- orthorhombic Ba3BiBr2 (space group Immm): r2SCAN+rVV10 unit-cell volume (Z = 2) 475.4 Å³
- trigonal Bi4GeTe7 (space group P-3m1): BEEF-vdW unit-cell volume (Z = 1) 431.9 Å³
- linnaeite (Co3S4): DFT (PBEsol) unit-cell volume (Z = 8) 765.7 Å³
- VSb2 (space group I4/mcm): DFT (PBEsol) unit-cell volume 233.9 Å³, number of formula units Z 4
- tetragonal Hf3Nb3Ru4Ir2 (space group P4/mmm): DFT (PBEsol) unit-cell volume 194.1 Å³, number of formula units Z 1, volume per atom 16.17 Å³
- MgAgSb (space group F-43m): DFT (LDA) unit-cell volume 262.8 Å³, number of formula units Z 4
- tetragonal CsGe4Nb16Te16 (space group P4/m): DFT (PBEsol) unit-cell volume 1047 Å³, number of formula units Z 1
- tetragonal YTa2Si2C (space group P4/mmm): SevenNet-l3i5 (machine-learned potential) unit-cell volume (Z = 1) 101.9 Å³
- CaCuP (space group P63/mmc): r2SCAN+rVV10 unit-cell volume (6 atoms) 108.5 Å³
- monoclinic TiNbPd4 (space group C2/m): MACE-MPA-0 (machine-learned potential) unit-cell volume 189.1 Å³, number of formula units Z 2
- tetragonal CuIn5S8 (space group P-42m): DFT (r2SCAN) unit-cell volume 348.9 Å³, number of atoms in the cell 14
- W18MoNS34 (space group P3m1): r2SCAN+rVV10 unit-cell volume (54 atoms) 963.4 Å³